According to DFT (r2SCAN), CaLa2NiPt8 in R-3m has a field gradient Vzz (Ca) of 4.36 ×10²¹ V/m², a field gradient's asymmetry (Ca) of 0.00, a quadrupole coupling size (Ca) of 4.30 MHz, a highest NQR line (Ca) of 0.921 MHz, a field gradient Vzz (Ni) of -1.40 ×10²¹ V/m² and a field gradient's asymmetry (Ni) of 0.00. According to DFT (r2SCAN), hexagonal MoGe2 in P6222 has a field gradient Vzz (Mo) of -0.32 ×10²¹ V/m², a field gradient's asymmetry (Mo) of 0.79, a quadrupole coupling size (Mo) of 0.170 MHz, a highest NQR line (Mo) of 0.047 MHz, a field gradient Vzz (Ge) of -6.08 ×10²¹ V/m² and a field gradient's asymmetry (Ge) of 0.86. At the DFT (r2SCAN) level, PdAu5Ga4 in C2/m shows a field gradient Vzz (Pd) of 6.98 ×10²¹ V/m², a field gradient's asymmetry (Pd) of 0.98, a quadrupole coupling size (Pd) of 111 MHz and a highest NQR line (Pd) of 29.6 MHz. At the DFT (r2SCAN) level, LaSeS in P21/c shows a field gradient Vzz (S) of -3.10 ×10²¹ V/m², a field gradient's asymmetry (S) of 0.56, a quadrupole coupling size (S) of 5.20 MHz and a highest NQR line (S) of 2.73 MHz. At the DFT (r2SCAN) level, Ba2HfF8 in Cm shows a field gradient Vzz (Ba) of -11.0 ×10²¹ V/m², a field gradient's asymmetry (Ba) of 0.37, a quadrupole coupling size (Ba) of 63.0 MHz, a highest NQR line (Ba) of 32.2 MHz, a field gradient Vzz (Hf) of 29.6 ×10²¹ V/m² and a field gradient's asymmetry (Hf) of 0.30. According to DFT (r2SCAN), rhombohedral Pb4Ni3La4 in R3 has a field gradient Vzz (Ni) of 5.66 ×10²¹ V/m², a field gradient's asymmetry (Ni) of 0.25, a quadrupole coupling size (Ni) of 22.2 MHz and a highest NQR line (Ni) of 11.2 MHz. At the DFT (r2SCAN) level, orthorhombic CuSeS in Pmn21 shows a field gradient Vzz (Cu) of -1.18 ×10²¹ V/m², a field gradient's asymmetry (Cu) of 0.15, a quadrupole coupling size (Cu) of 6.28 MHz, a highest NQR line (Cu) of 3.15 MHz, a field gradient Vzz (Se) of 41.5 ×10²¹ V/m² and a field gradient's asymmetry (Se) of 0.22. According to DFT (r2SCAN), hexagonal Nb2BS in P63/mmc has a field gradient Vzz (Nb) of 1.29 ×10²¹ V/m², a field gradient's asymmetry (Nb) of 0.00, a quadrupole coupling size (Nb) of 10.0 MHz, a highest NQR line (Nb) of 1.67 MHz, a field gradient Vzz (B) of 0.24 ×10²¹ V/m² and a field gradient's asymmetry (B) of 0.00. At the DFT (r2SCAN) level, monoclinic BiAu6AgBa2 in C2/m shows a field gradient Vzz (Ba) of -1.30 ×10²¹ V/m², a quadrupole coupling size (Ba) of 7.44 MHz, a highest NQR line (Ba) of 3.73 MHz, a field gradient Vzz (Ag) of -13.5 ×10²¹ V/m² and a field gradient's asymmetry (Ag) of 0.26. At the r²SCAN+rVV10 level, orthorhombic Ga2K3Sb2 in Immm shows a field gradient Vzz (Ga) of 7.72 ×10²¹ V/m², a field gradient's asymmetry (Ga) of 0.78, a quadrupole coupling size (Ga) of 31.9 MHz, a highest NQR line (Ga) of 17.5 MHz, a field gradient Vzz (Sb) of 15.4 ×10²¹ V/m² and a field gradient's asymmetry (Sb) of 0.51. According to DFT (r2SCAN), orthorhombic AgPd3B in Amm2 has a field gradient Vzz (Ag) of 3.10 ×10²¹ V/m², a field gradient's asymmetry (Ag) of 0.25, a field gradient Vzz (B) of 0.29 ×10²¹ V/m², a field gradient's asymmetry (B) of 0.75, a quadrupole coupling size (B) of 0.284 MHz and a highest NQR line (B) of 0.155 MHz. At the r²SCAN+rVV10 level, CaSb3 in C2/m shows a field gradient Vzz (Ca) of 1.59 ×10²¹ V/m², a field gradient's asymmetry (Ca) of 0.56, a quadrupole coupling size (Ca) of 1.56 MHz and a highest NQR line (Ca) of 0.324 MHz. According to DFT (r2SCAN), orthorhombic AuMg2Ba in Cmcm has a field gradient Vzz (Ba) of 6.62 ×10²¹ V/m², a field gradient's asymmetry (Ba) of 0.79, a quadrupole coupling size (Ba) of 37.8 MHz, a highest NQR line (Ba) of 20.7 MHz, a field gradient Vzz (Mg) of 1.23 ×10²¹ V/m² and a field gradient's asymmetry (Mg) of 0.52. At the DFT (r2SCAN) level, Au8ZnAl2 in P-1 shows a field gradient Vzz (Zn) of 6.07 ×10²¹ V/m², a field gradient's asymmetry (Zn) of 0.37, a quadrupole coupling size (Zn) of 17.9 MHz, a highest NQR line (Zn) of 5.24 MHz, a field gradient Vzz (Al) of -1.00 ×10²¹ V/m² and a field gradient's asymmetry (Al) of 0.68. According to DFT (r2SCAN), tetragonal ZnTi3 in I4/mmm has a field gradient Vzz (Zn) of 2.24 ×10²¹ V/m², a field gradient's asymmetry (Zn) of 0.04, a quadrupole coupling size (Zn) of 6.62 MHz and a highest NQR line (Zn) of 1.99 MHz. At the DFT (r2SCAN) level, tetragonal AlPd6Se2 in I4mm shows a field gradient Vzz (Al) of -0.39 ×10²¹ V/m², a field gradient's asymmetry (Al) of 0.00, a quadrupole coupling size (Al) of 1.37 MHz and a highest NQR line (Al) of 0.410 MHz. According to DFT (r2SCAN), Li6AsS5At in P1 has a field gradient Vzz (As) of -0.52 ×10²¹ V/m², a field gradient's asymmetry (As) of 0.98, a quadrupole coupling size (As) of 3.89 MHz, a highest NQR line (As) of 2.24 MHz, a field gradient Vzz (At) of 4.13 ×10²¹ V/m² and a field gradient's asymmetry (At) of 0.69. At the DFT (r2SCAN) level, tetragonal MoGd2O6 in I41/acd shows a field gradient Vzz (Gd) of 9.78 ×10²¹ V/m², a field gradient's asymmetry (Gd) of 0.52, a quadrupole coupling size (Gd) of 300 MHz, a highest NQR line (Gd) of 157 MHz, a field gradient Vzz (Mo) of -11.8 ×10²¹ V/m² and a field gradient's asymmetry (Mo) of 0.00. According to DFT (r2SCAN), tetragonal AlCo5Fe2B2 in P4/mbm has a field gradient Vzz (B) of -0.41 ×10²¹ V/m², a field gradient's asymmetry (B) of 0.61, a quadrupole coupling size (B) of 0.398 MHz and a highest NQR line (B) of 0.211 MHz. At the r²SCAN+rVV10 level, CsBi2CuS4 in Cmc21 shows a field gradient Vzz (Cs) of -5.48 ×10²¹ V/m², a field gradient's asymmetry (Cs) of 0.79, a quadrupole coupling size (Cs) of 0.455 MHz, a highest NQR line (Cs) of 0.091 MHz, a field gradient Vzz (Cu) of 6.60 ×10²¹ V/m² and a field gradient's asymmetry (Cu) of 0.73. At the r²SCAN+U level, monoclinic RhMnLi4O6 in C2 shows a field gradient Vzz (Mn) of 1.36 ×10²¹ V/m², a field gradient's asymmetry (Mn) of 0.26, a quadrupole coupling size (Mn) of 10.8 MHz, a highest NQR line (Mn) of 3.21 MHz, a field gradient Vzz (Rh) of -18.8 ×10²¹ V/m² and a field gradient's asymmetry (Rh) of 0.12. According to DFT (r2SCAN), SrMgSn6 in Amm2 has a field gradient Vzz (Sr) of 1.99 ×10²¹ V/m², a field gradient's asymmetry (Sr) of 0.33, a quadrupole coupling size (Sr) of 14.6 MHz, a highest NQR line (Sr) of 2.42 MHz, a field gradient Vzz (Mg) of 0.51 ×10²¹ V/m² and a field gradient's asymmetry (Mg) of 0.94. According to r²SCAN+rVV10, rhombohedral UHIBr in R3m has a field gradient Vzz (H) of -0.40 ×10²¹ V/m², a field gradient's asymmetry (H) of 0.09, a quadrupole coupling size (H) of 0.027 MHz, a highest NQR line (H) of 0.021 MHz, a field gradient Vzz (I) of 9.19 ×10²¹ V/m² and a field gradient's asymmetry (I) of 0.00. At the r²SCAN+rVV10 level, monoclinic Ho3NTe3 in P21/c shows a field gradient Vzz (N) of 0.88 ×10²¹ V/m², a field gradient's asymmetry (N) of 0.30, a quadrupole coupling size (N) of 0.436 MHz and a highest NQR line (N) of 0.360 MHz. At the r²SCAN+U level, monoclinic CrAg2NaCl6 in P21/c shows a field gradient Vzz (Na) of 0.43 ×10²¹ V/m², a field gradient's asymmetry (Na) of 0.94, a quadrupole coupling size (Na) of 1.07 MHz, a highest NQR line (Na) of 0.609 MHz, a field gradient Vzz (Ag) of -5.37 ×10²¹ V/m² and a field gradient's asymmetry (Ag) of 0.36. According to DFT (r2SCAN), tetragonal Sn3Pd4La2Ge in P-4m2 has a field gradient Vzz (La) of 2.51 ×10²¹ V/m², a field gradient's asymmetry (La) of 0.55, a quadrupole coupling size (La) of 12.5 MHz, a highest NQR line (La) of 2.59 MHz, a field gradient Vzz (Ge) of -8.68 ×10²¹ V/m² and a field gradient's asymmetry (Ge) of 0.00. At the DFT (r2SCAN) level, monoclinic InY6Se3S2 in C2/m shows a field gradient Vzz (In) of 13.0 ×10²¹ V/m², a field gradient's asymmetry (In) of 0.12, a quadrupole coupling size (In) of 243 MHz, a highest NQR line (In) of 40.4 MHz, a field gradient Vzz (S) of 0.76 ×10²¹ V/m² and a field gradient's asymmetry (S) of 0.95. At the DFT (r2SCAN) level, TiVMoZn in P4mm shows a field gradient Vzz (Zn) of -3.38 ×10²¹ V/m², a field gradient's asymmetry (Zn) of 0.00, a quadrupole coupling size (Zn) of 9.97 MHz and a highest NQR line (Zn) of 2.99 MHz. According to DFT (r2SCAN), Zr6InAl in P4/mmm has a field gradient Vzz (In) of 1.14 ×10²¹ V/m², a field gradient's asymmetry (In) of 0.00, a quadrupole coupling size (In) of 21.2 MHz, a highest NQR line (In) of 3.53 MHz, a field gradient Vzz (Al) of -0.21 ×10²¹ V/m² and a field gradient's asymmetry (Al) of 0.00. At the DFT (r2SCAN) level, PtBeSi in Pnma shows a field gradient Vzz (Be) of 0.42 ×10²¹ V/m², a field gradient's asymmetry (Be) of 0.97, a quadrupole coupling size (Be) of 0.532 MHz, a highest NQR line (Be) of 0.305 MHz and a field gradient Vzz (Si) of -0.97 ×10²¹ V/m². According to r²SCAN+rVV10, KMg2(HPO4)(PO4)·15H2O in P1 has a field gradient Vzz (K) of 1.38 ×10²¹ V/m², a field gradient's asymmetry (K) of 0.70, a quadrupole coupling size (K) of 2.01 MHz and a highest NQR line (K) of 1.09 MHz. At the DFT (r2SCAN) level, tetragonal CdNi2Nd2 in P4/mbm shows a field gradient Vzz (Ni) of 4.57 ×10²¹ V/m², a field gradient's asymmetry (Ni) of 0.05, a quadrupole coupling size (Ni) of 17.9 MHz, a highest NQR line (Ni) of 8.95 MHz, a field gradient Vzz (Cd) of 5.48 ×10²¹ V/m² and a field gradient's asymmetry (Cd) of 0.00.